| Compound | Symmetry | Functional | Remark | Result |
|---|---|---|---|---|
| PtAl3 | R-3m | PET-OMat-S (machine-learned potential) | - | conventional cell volume (hexagonal axes) 192.0 Å³; number of formula units Z 3 |
| Zn₂MgO₃ | No. 156 | RPBE | - | unit cell volume (Z = 2) 152.8 Å³ |
| SrSe3 | P-421m | PET-OMat-S (machine-learned potential) | - | unit cell volume 213.3 Å³; number of atoms in the cell 8 |
| InZn₂NaS₄ | No. 166 | r2SCAN+rVV10 | - | unit-cell volume (hexagonal axes, 24 atoms) 483.1 Å³ |
| In₃Ca | No. 221 | r2SCAN | - | conventional cell volume 102.8 Å³; number of formula units Z 1 |
| Ga₂SiTe | No. 122 | LDA | - | unit cell volume (16 atoms) 397.7 Å³; volume per atom 24.85 Å³ |
| Bi₂MgSrCs₂ | No. 115 | PET-MAD-S 1.6 (machine-learned potential) | - | volume of the conventional unit cell 267.9 Å³; number of formula units Z 1; volume per atom 44.66 Å³ |
| IrY₆O₁₂ | No. 148 | MACE-MPA-0 (machine-learned potential) | - | cell volume V (hexagonal axes) 790.8 Å³; number of atoms in the cell 57; volume per atom 13.87 Å³ |
| Lu₂Rb₃P₃ | No. 166 | PET-OMAD-S (machine-learned potential) | - | cell volume (hexagonal axes, 24 atoms) 930.9 Å³ |
| Ba3Mg2Cu2Bi4 | P-3m1 | PBEsol | - | unit cell volume (Z = 1) 342.8 Å³ |
| neptunium mononitride | No. 194 | HSE06 | doubtful | unit cell volume 64.70 Å³; number of atoms in the cell 4 |
| Ti4CuSnN2 | P-6m2 | r2SCAN | - | volume of the unit cell 106.2 Å³; number of atoms in the cell 8 |
| PtMg₂Ca | No. 63 | r2SCAN | - | conventional cell volume 362.6 Å³; number of formula units Z 4 |
| β-cristobalite silicon(IV) oxide | No. 122 | MACE-MPA-0 (machine-learned potential) | - | cell volume V (12 atoms) 189.6 Å³ |
| NiFeW₄P₆ | No. 12 | PBE | - | conventional cell volume (24 atoms) 337.4 Å³; volume per atom 14.06 Å³ |
| InTlCl₂ | No. 38 | r2SCAN+rVV10 | - | unit-cell volume (Z = 2) 230.9 Å³ |
| Mn3Te4 | C2/m | r2SCAN | - | volume of the unit cell 368.1 Å³; number of atoms in the cell 14; volume per atom 26.29 Å³ |
| TaRb₂Cl₃F | No. 71 | PBEsol | - | unit cell volume (14 atoms) 337.8 Å³; volume per atom 24.12 Å³ |
| LaRbGe₂O₆ | No. 123 | MACE-MPA-0 (machine-learned potential) | - | cell volume 118.5 Å³; number of atoms in the cell 10; volume per atom 11.85 Å³ |
| CdAt₂ | No. 122 | PET-MAD-S 1.6 (machine-learned potential) | - | cell volume V (Z = 4) 524.9 Å³; volume per atom 43.74 Å³ |
| hexagonal Ge2Sb2Te5 | P-3m1 | r2SCAN+D4 | - | unit cell volume 283.5 Å³; number of atoms in the cell 9 |
| GeSi₅ | No. 156 | PBE | - | unit cell volume (Z = 1) 125.6 Å³ |
| Pb2CuO2Br | R-3m | PBEsol | - | unit cell volume (hexagonal axes) 394.7 Å³; number of atoms in the cell 18 |
| Pb6As2S11 | P-3 | r2SCAN | - | volume of the unit cell 585.0 Å³; number of formula units Z 1 |
| Sn₃O | No. 149 | PBEsol | - | unit cell volume 535.4 Å³; number of formula units Z 6 |
| BaZnO2 | Cmcm | AM05 | - | unit cell volume 244.8 Å³; number of atoms in the cell 16 |
| InGaSbAs | Cm | PBEsol | - | unit cell volume (16 atoms) 454.9 Å³; volume per atom 28.43 Å³ |
| Ta2MoCu6Al3 | Cmmm | MACE-MPA-0 (machine-learned potential) | - | unit cell volume 325.0 Å³; number of formula units Z 2 |
| Ni2TiAl | Fm-3m | PBE | - | unit cell volume 205.3 Å³; number of formula units Z 4; volume per atom 12.83 Å³ |
| AmAcB₁₂ | No. 123 | r2SCAN | - | cell volume V (14 atoms) 145.3 Å³ |
| ZnGa2SiO6 | P-6m2 | r2SCAN+D3(BJ) | - | cell volume V (Z = 1) 103.3 Å³ |
| BSe | R-3m | r2SCAN+rVV10 | - | unit cell volume (hexagonal axes, 12 atoms) 194.9 Å³ |